Calculated properties

| crystal | space group | functional | remark | result |
|---|---|---|---|---|
| Th3Sb4 | I-43d | r2SCAN + spin-orbit coupling | The undoped crystal's own electrons and holes change the coefficient by 10 μV/K or more up to 10¹⁹ per cm³ at 300 K, up to 10²⁰ at 600 K and up to 10²⁰ at 900 K, and the second set's often at heavier doping and lower temperature too. Those values hang on the gap, and on giving electrons and holes the same relaxation time. r2SCAN usually makes a gap too narrow. HSE06 gives these bands a gap of 0.07 eV | undoped Seebeck coefficient at room temperature in the density-of-states scattering model -177 uV/K; undoped Seebeck coefficient at 600 K in the density-of-states scattering model -122 uV/K; undoped Seebeck coefficient at 900 K in the density-of-states scattering model -88 uV/K |
| SrRh2B2 | Fddd | r2SCAN + spin-orbit coupling | The undoped crystal's own electrons and holes change the coefficient by 10 μV/K or more up to 10²¹ per cm³ at 300 K, up to 10²¹ at 600 K and up to 10²¹ at 900 K, and the second set's often at heavier doping and lower temperature too. Those values hang on the overlap, and on giving electrons and holes the same relaxation time. r2SCAN can close a real gap. HSE06 gives these bands no gap | undoped Seebeck coefficient at room temperature in the density-of-states scattering model 3 uV/K; undoped Seebeck coefficient at 600 K in the density-of-states scattering model 8 uV/K; undoped Seebeck coefficient at 900 K in the density-of-states scattering model 14 uV/K |
| Ba3ScTe5 | P63/mcm | HSE06 + spin-orbit coupling | - | undoped Seebeck coefficient at room temperature in the density-of-states scattering model 10 uV/K; undoped Seebeck coefficient at 600 K in the density-of-states scattering model 25 uV/K; undoped Seebeck coefficient at 900 K in the density-of-states scattering model 32 uV/K |
| ordered Sr0.5Ca0.5As | P-62m | HSE06 + spin-orbit coupling | - | undoped Seebeck coefficient at room temperature in the density-of-states scattering model 415 uV/K; undoped Seebeck coefficient at 600 K in the density-of-states scattering model 178 uV/K; undoped Seebeck coefficient at 900 K in the density-of-states scattering model 49 uV/K |
| ZnGaSnSb3 | Imm2 | r2SCAN + spin-orbit coupling | The undoped crystal's own electrons and holes change the coefficient by 10 μV/K or more up to 10¹⁹ per cm³ at 300 K, up to 10²⁰ at 600 K and up to 10²⁰ at 900 K, and the second set's often at heavier doping and lower temperature too. Those values, of which some even have their sign reversed, hang on the gap, and on giving electrons and holes the same relaxation time. r2SCAN can close a real gap | undoped Seebeck coefficient at room temperature in the density-of-states scattering model -5 uV/K; undoped Seebeck coefficient at 600 K in the density-of-states scattering model -41 uV/K; undoped Seebeck coefficient at 900 K in the density-of-states scattering model -56 uV/K |
| TlSmSe2 | R-3m | r2SCAN + spin-orbit coupling | - | undoped Seebeck coefficient at 900 K in the density-of-states scattering model 737 uV/K |
| zinc polonide (ZnPo) | F-43m | r2SCAN + spin-orbit coupling | The undoped crystal's own electrons and holes change the coefficient by 10 μV/K or more up to 10¹⁹ per cm³ at 300 K, up to 10¹⁹ at 600 K and up to 10²⁰ at 900 K, and the second set's often at heavier doping and lower temperature too. Those values, of which some even have their sign reversed, hang on the gap, and on giving electrons and holes the same relaxation time. r2SCAN can close a real gap. HSE06 gives these bands no gap | undoped Seebeck coefficient at room temperature in the density-of-states scattering model -84 uV/K; undoped Seebeck coefficient at 600 K in the density-of-states scattering model -75 uV/K; undoped Seebeck coefficient at 900 K in the density-of-states scattering model -67 uV/K |
| YNbN2 | P63/mmc | HSE06 + spin-orbit coupling | - | undoped Seebeck coefficient at room temperature in the density-of-states scattering model 552 uV/K; undoped Seebeck coefficient at 600 K in the density-of-states scattering model 288 uV/K; undoped Seebeck coefficient at 900 K in the density-of-states scattering model 196 uV/K |
| PtSe | P42/mmc | r2SCAN + spin-orbit coupling | The undoped crystal's own electrons and holes change the coefficient by 10 μV/K or more up to 10¹⁸ per cm³ at 300 K, up to 10¹⁹ at 600 K and up to 10²⁰ at 900 K, and the second set's often at heavier doping and lower temperature too. Those values hang on the gap, and on giving electrons and holes the same relaxation time. r2SCAN usually makes a gap too narrow. HSE06 gives these bands a gap of 1.07 eV | undoped Seebeck coefficient at room temperature in the density-of-states scattering model -421 uV/K; undoped Seebeck coefficient at 600 K in the density-of-states scattering model -259 uV/K; undoped Seebeck coefficient at 900 K in the density-of-states scattering model -200 uV/K |
| Bi4O4Se3 | Amm2 | HSE06 + spin-orbit coupling | - | undoped Seebeck coefficient at 900 K in the density-of-states scattering model 128 uV/K |
| LaAsP4 | P21/m | HSE06 + spin-orbit coupling | - | undoped Seebeck coefficient at room temperature in the density-of-states scattering model -933 uV/K; undoped Seebeck coefficient at 600 K in the density-of-states scattering model -541 uV/K; undoped Seebeck coefficient at 900 K in the density-of-states scattering model -379 uV/K |
| Ag2HgSnTe3S | Cm | HSE06 + spin-orbit coupling | - | undoped Seebeck coefficient at room temperature in the density-of-states scattering model -726 uV/K; undoped Seebeck coefficient at 600 K in the density-of-states scattering model -380 uV/K; undoped Seebeck coefficient at 900 K in the density-of-states scattering model -253 uV/K |